DFT results

With r2SCAN, we obtain for W₇Mo₈Co (Pm3̄m, No. 221) a volume of the unit cell (16 atoms) of 249.0 Å³ and a volume per atom of 15.56 Å³.
Calculations on PbCu2Se2S (Cmc21) with r2SCAN yield a volume of the unit cell of 561.8 Å³, a number of atoms in the cell of 24 and a volume per atom of 23.41 Å³.